r2SCAN meta-GGA run on orthorhombic V2B3 (#63) finished: unit cell volume = 164.6 Å³, number of formula units Z = 4
r2SCAN meta-GGA run on trigonal MnPb4 (#164) finished: unit cell volume = 141.0 Å³, number of formula units Z = 1
r2SCAN meta-GGA run on monoclinic Sc31AlO32(O2)16 (#8) finished: cell volume V (192 atoms) = 2010 Å³, volume per atom = 10.47 Å³
r2SCAN meta-GGA run on tetragonal Mn4FePtCo4 (#99) finished: conventional cell volume = 121.3 Å³, number of atoms in the cell = 10, volume per atom = 12.13 Å³
vdW-DF3-opt1 run on tetragonal LaNi3Si (#99) finished: unit cell volume = 77.40 Å³, number of formula units Z = 1
rev-vdW-DF2 run on Zr4N4AtI3 (Fmm2) finished: unit cell volume = 1179 Å³, number of formula units Z = 4
r2SCAN meta-GGA run on zircon lutetium orthovanadate finished: cell volume (24 atoms) = 308.2 Å³
PET-MAD-S 1.6 (machine-learned potential) run on orthorhombic AgHg2BSe4 (#31) finished: unit cell volume (Z = 2) = 386.0 Å³
r2SCAN meta-GGA run on tetragonal MnSb2 (manganese diantimonide) (#140) finished: volume of the unit cell (12 atoms) = 268.6 Å³
r2SCAN+rVV10 run on orthorhombic Li3AuTe2 (#72) finished: volume of the conventional unit cell (24 atoms) = 574.1 Å³, volume per atom = 23.92 Å³
PET-OMat-S (machine-learned potential) run on cubic TiF2 (titanium difluoride) (#225) finished: unit cell volume (Z = 4) = 140.0 Å³
r2SCAN meta-GGA run on 3C-SiC (F-43m) finished: unit-cell volume (8 atoms) = 82.61 Å³
r2SCAN meta-GGA run on monoclinic ordered Hf0.5Ti2.5N2 (#12) finished: cell volume (20 atoms) = 235.8 Å³
r2SCAN meta-GGA run on tetragonal ScRh4In3 (#139) finished: unit-cell volume (Z = 2) = 262.2 Å³
DFT (PBEsol) run on trigonal AuGaAlP3 (#156) finished: volume of the unit cell = 122.0 Å³, number of formula units Z = 1
vdW-DF-cx run on InGa3Se3S (P3m1) finished: volume of the conventional unit cell = 199.8 Å³, number of atoms in the cell = 8
PET-OMat-S (machine-learned potential) run on monoclinic InGaAsP (#8) finished: conventional cell volume (32 atoms) = 800.9 Å³
SCAN run on fcc Ir (Fm-3m) finished: cell volume V (4 atoms) = 55.20 Å³
MACE-MPA-0 (machine-learned potential) run on rhombohedral HfZr4CN4 (#166) finished: unit-cell volume (hexagonal axes, Z = 3) = 368.3 Å³
r2SCAN meta-GGA run on rhombohedral Ti3NbC2N2 (#166) finished: conventional cell volume (hexagonal axes) = 243.3 Å³, number of formula units Z = 3
r2SCAN meta-GGA run on trigonal GaAl5As4Sb2 (#156) finished: volume of the conventional unit cell (12 atoms) = 300.0 Å³, volume per atom = 25.00 Å³
r2SCAN meta-GGA run on tetragonal BaIn4 (#139) finished: cell volume V (Z = 2) = 303.2 Å³, volume per atom = 30.32 Å³
PET-OMat-S+D3(BJ) (machine-learned potential) run on In3GaTe2S2 (P3m1) finished: unit cell volume = 234.8 Å³, number of atoms in the cell = 8
OFR2 run on orthorhombic Tl3PS4 (thallium tetrathiophosphate) (#62) finished: unit cell volume = 847.7 Å³, number of formula units Z = 4, volume per atom = 26.49 Å³